PET-OMat-S (machine-learned potential) predicts that CaIrO3-type ferric oxide has a conventional cell volume of 198.3 Å³ and a number of formula units Z of 4.

PET-OMat-S+D3(BJ) (machine-learned potential) predicts that cubic BaTiO3 (space group Pm-3m) has a conventional cell volume of 64.32 Å³ and a number of formula units Z of 1.

r2SCAN meta-GGA predicts that B5N2P2As (space group I-4m2, no. 119) has a conventional cell volume (Z = 2) of 192.8 Å³.

HSE06 hybrid DFT gives Pd3NiPt4Si4 (space group I-42m, no. 121) a conventional cell volume of 335.3 Å³ and a number of formula units Z of 2.

PET-MAD-S 1.6 (machine-learned potential) predicts that InAl3Se4 (space group Pm-3m, no. 221) has a conventional cell volume of 170.3 Å³ and a number of formula units Z of 1.

r2SCAN meta-GGA predicts that Ag2PHSe4 (space group P1, no. 1) has a conventional cell volume (8 atoms) of 182.7 Å³ and a volume per atom of 22.84 Å³.

r2SCAN meta-GGA predicts that aluminum hydride (space group R-3c, no. 167) has a conventional cell volume (hexagonal axes) of 198.5 Å³ and a number of formula units Z of 6.

DFT (PBE) gives MnEr2S4 (space group P2_1, no. 4) a conventional cell volume (14 atoms) of 294.8 Å³ and a volume per atom of 21.06 Å³.

DFT (PBEsol) gives Ga4PAs3 (space group Amm2, no. 38) a conventional cell volume of 351.9 Å³, a number of atoms in the cell of 16 and a volume per atom of 21.99 Å³.

GAM predicts that Ir4PtCu (space group Amm2) has a conventional cell volume of 172.0 Å³ and a number of formula units Z of 2.

DFT (PBE) gives NiCoSi (space group F-43m, no. 216) a conventional cell volume of 154.3 Å³ and a number of formula units Z of 4.

r2SCAN meta-GGA predicts that Ti2Se (space group Pnnm) has a conventional cell volume of 583.9 Å³ and a number of atoms in the cell of 36.

r2SCAN meta-GGA gives nickel disulfide (space group P-3m1, no. 164) a conventional cell volume of 54.39 Å³ and a number of formula units Z of 1.

r2SCAN+rVV10 predicts that In4PbBi3 (space group P4mm) has a conventional cell volume of 240.3 Å³ and a number of atoms in the cell of 8.

r2SCAN+D4 predicts that YSCl (space group Pnma, no. 62) has a conventional cell volume (12 atoms) of 285.7 Å³.

BLYP predicts that ScLaMg6 (space group P4/mmm, no. 123) has a conventional cell volume of 200.7 Å³ and a number of formula units Z of 1.